[r2SCANh] SrCaLaBiO6 in P21: electronic part of the relative permittivity (εel) = 3.93, wavenumber of the lowest optical phonon at the Γ point = 75 cm^-1, frequency of the highest optical mode at the Γ point (LO–TO splitting included) = 648 cm^-1
[rVV10] CoAsO4 in C2/m, +2.4% biaxial strain in the (100) plane: minimum optical phonon frequency ω_min at the Γ point (imaginary modes negative) = 190.2 cm^-1
[r²SCAN] AcCu2GeSi in #107: number of 4s electrons per germanium atom in filled states = 1.4, EF-referenced center of mass of the occupied Ge 4s partial DOS = -8.77 eV, number of 4p electrons per germanium atom in filled states = 3.1, EF-referenced center of mass of the occupied Ge 4p partial DOS = -2.99 eV, number of 3p electrons per silicon atom in filled states = 3.1, EF-referenced center of mass of the occupied Si 3p partial DOS = -3.11 eV
[LDA+U] LiFeF6 in #148 (remark: doubtful: it relaxed to a cell whose proportions differ from the given one's by over 8%): minimum optical phonon frequency ω_min at the Γ point (imaginary modes negative) = 152.5 cm^-1
[r2SCAN+U] Sr8Fe2Ru2O13 in #12: linear pressure coefficient of Eg = -1.3 meV/GPa, computed bandgap volume deformation potential αV = 0.13 eV, computed direct band gap deformation potential ∂Eg,dir/∂ln V = 0.08 eV, d(log moment)/d(log volume) = 0.25, bulk modulus of elasticity = 101 GPa
[optPBE-vdW] foordite tin niobate, (001) face, 11.1 Å thick film: computed direct band gap = 2.416 eV
[r²SCAN] ordered Cd0.2Zn0.8Se in #160: electric field gradient Vzz at Cd = -0.64 ×10²¹ V/m², EFG asymmetry parameter η at the Cd site = 0.00
[r²SCAN] Ti4In3B2 in P4/mmm: density = 6.54 g/cc, energy relative to competing phases = 395 meV per atom, cohesive energy of the solid = 4.42 eV/atom, D(EF) = 0.55 per eV per atom
[r2SCAN+U] CoMnCrO4 in #91: number of 2p electrons per oxygen atom in filled states = 5.1, VBM-referenced center of mass of the occupied O 2p partial DOS = -4.59 eV
[r²SCAN] Zr-Si-O glass (cation ratio Zr:Si = 64:36) (remark: a learned potential made the glass): static relative permittivity = 14.267
[r²SCAN] BaRh2Sn2 in I4/mmm: wavelength at the reflectance minimum = 670 nm, reflectance at the dip = 46 %
[r²SCAN] K3B3O4(OH)4·2H2O in #36 (remark: signs depend on the cell's orientation): SHG tensor component d33 = 0.63 pm/V, SHG tensor component d32 = -0.40 pm/V, SHG tensor component d31 = -0.05 pm/V
[r2SCAN+rVV10] AgTeS in #1: density-of-states mass of conduction electrons = 0.55 mₑ, conduction band effective density of states Nc at 300 K = 1e+19 per cm³, E_CB2 − E_CB1 = 0.75 eV, mh* = 0.47 mₑ, mh* (DOS) = 0.84 mₑ, hole effective density of states (Nv) at 300 K = 1.9e+19 per cm³
[PBEsol] Mg2CoZn3 in #166, +1.2% shear deformation between [11-20] and [1-100]: electronic DOS in a window of about ±0.2 eV centered on the Fermi energy = 0.508 states/eV per atom, strain energy per atom = 0.370 meV per atom, tangential stress = 0.662 GPa
[r2SCAN+rVV10] FrAlPo2 in #15: electric field gradient Vzz at Po = -62.8 ×10²¹ V/m², EFG asymmetry parameter η at the Po site = 0.09
[r²SCAN] EuZnGe in #194: DOS(EF) = 0.52 per eV per atom